At the r2SCAN+rVV10 level, Fr₂S₃Zn₂ in C2/m, #12 shows a heat of formation of -1.1 eV atom⁻¹. At the HSE06 level, Cd₂SSn₄Te₅ in P3m1, #156 (remark: doubtful: it includes the strain energy of another functional's geometry) shows a heat of formation of -0.3 eV atom⁻¹. At the r2SCAN level, ordered PbTe₀.₅Se₀.₅ in R3̄m, #166 shows a heat of formation of -0.6 eV atom⁻¹. At the HSE06 level, AgCu in P6₃/mmc, #194 shows a heat of formation of 0.3 eV atom⁻¹. According to r2SCAN+U, O₄VZr in I4₁md, #109 has a heat of formation of -3.0 eV atom⁻¹. At the PBEsol level, Mn7CrCo in Fmm2 shows a heat of formation of 0.0 eV atom⁻¹. According to r2SCAN+rVV10, Nb₃P₄ in C2/m, #12 has a heat of formation of -0.7 eV atom⁻¹. At the r2SCAN+rVV10 level, AuBiCl₆ in P1̄, #2 shows a heat of formation of -0.9 eV atom⁻¹. At the r2SCAN+rVV10 level, C₁₅H₁₇AgN₂O₂S in P1̄, #2 shows a heat of formation of -0.1 eV atom⁻¹. At the HSEsol level, AgAsBa in P6̄m2, #187 shows a heat of formation of -0.9 eV atom⁻¹. According to r2SCAN, Cu₅PdSc₆ in Cmmm, #65 has a heat of formation of -0.4 eV atom⁻¹. According to PBEsol, CrFe₂Ni₂Pd in Imm2, #44 (remark: not the ground state; doubtful: two programs disagree under PBEsol) has a heat of formation of 0.1 eV atom⁻¹. At the r2SCAN level, BaPtRhSn₂ in P4/nmm, #129 shows a heat of formation of -0.8 eV atom⁻¹. At the PBEsol level, CaPb₂S₃ in P3̄m1, #164 shows a heat of formation of -1.1 eV atom⁻¹. According to r2SCAN, Al₆Ga₁₂Mo in R3̄, #148 has a heat of formation of 0.0 eV atom⁻¹. At the r2SCAN+rVV10 level, a randomly substituted solid solution of HgS₀.₇₄₃Te₀.₂₅₇ in F4̄3m, #216 shows a heat of formation of -0.2 eV atom⁻¹.